Calculated properties

At the r²SCAN level, CsCuRuF₆ (C2/c, No. 15) shows a hole effective mass at 6° from the normal to the bc plane of 3.1 mₑ, a b-axis hole mass m_h,b of 8.1 mₑ and a hole effective mass m_h* at 6° from [001] of 17 mₑ. At the r2SCAN+rVV10 level, C18H20N2NiO4 (P-1) shows a hole effective mass m_h* at 4° from [100] of 2.3 mₑ and a hole mass 4° off the (010) normal of 39 mₑ. According to r2SCAN+rVV10, Ba3MnU2S9 (P-3m1) has a m_h* (ab plane) of 12 mₑ. According to r2SCAN+rVV10, C₁₁H₈Cl₂CuN₂O (P-1, No. 2) has a hole effective mass along a direction 6° from [1−11] of 4.9 mₑ and a hole effective mass along a direction 3° from [1−1−1] of 9.8 mₑ.